compound & space group & theory & result \\
\hline
BaCaTi2O6 & P4/mmm & r2SCAN & volume of the unit cell (10 atoms) 120.9 Å³ \\
NpS2 & P4/nmm & PBEsol & volume of the unit cell 110.2 Å³; number of formula units Z 2 \\
Au2HgSiTe4 & I-42m & MACE-MPA-0+D3(BJ) (machine-learned potential) & volume of the unit cell 488.4 Å³; number of atoms in the cell 16 \\
La2Sc2Bi2P & I4/mmm & r2SCAN & volume of the unit cell 403.9 Å³; number of atoms in the cell 14 \\
Ni7Ge4 & Imm2 & PBEsol & volume of the unit cell 263.2 Å³; number of atoms in the cell 22 \\
HfP2S6 & Fdd2 & r2SCAN+rVV10 & volume of the unit cell (72 atoms) 1879 Å³; volume per atom 26.10 Å³ \\
Ta2WAl & P4/mmm & optB88-vdW & volume of the unit cell (Z = 1) 67.91 Å³ \\
Sr3Ga2O6 & R-3c & HSE06 & volume of the unit cell (hexagonal axes) 3202 Å³; number of atoms in the cell 198 \\
NaLaVO4 & I4mm & PET-OMat-S (machine-learned potential) & volume of the unit cell 183.3 Å³; number of formula units Z 2; volume per atom 13.09 Å³ \\
Na3Mg2MnSe6 & C2/m & r2SCAN & volume of the unit cell (24 atoms) 525.1 Å³ \\
CsReI2Cl2 & C2/c & r2SCAN & volume of the unit cell 922.3 Å³; number of atoms in the cell 24; volume per atom 38.43 Å³ \\
Ru5Co2Ni & R-3m & r2SCAN & volume of the unit cell (hexagonal axes) 312.4 Å³; number of atoms in the cell 24; volume per atom 13.02 Å³ \\